Computed values

formula  symmetry  system  theory  remark  result
PtSiS  Pca21  temperature: 300  Boltzmann equation in PET-MAD, on a structure that the potential relaxed and DFT didn't  -  proportion of lattice thermal conductivity due to interband phonon tunnelling at 300 K (Boltzmann transport, machine-learned interatomic potential) 0.14 %; four-phonon scattering fraction for heat-carrying phonons at 300 K (BTE, MLIP) 4.1 %; phonon mean free path at 50% cumulative lattice thermal conductivity at 300 K (BTE, machine-learning potential) 180.2 nm; BTE-calculated a-axis lattice thermal conductivity κL at T = 300 K using a machine learning potential (MLP) 40.55 W/mK; κL along b at 300 K (BTE, MLIP) 27.38 W/mK; κph ∥ c (300 K, BTE, ML potential) 41.68 W/mK
Eu2Zn7Al  P-4m2  -  r2SCAN meta-GGA  doubtful  DOS near EF (about ±0.2 eV) 0.975 states/eV per atom; spin polarization near the Fermi level 49.89 %
KBa2I5  P21/c  -  an estimate of Ce³⁺'s light (r2SCAN+U ΔSCF and a learned potential's force constants)  -  estimated Stokes shift of the Ce³⁺ emission 0.10 eV; est. emission FWHM per band (Ce³⁺ doublet, 300 K) 119 meV
Sb2OSe2  Cmc21  -  r2SCAN meta-GGA  -  density 5.79 g/cm³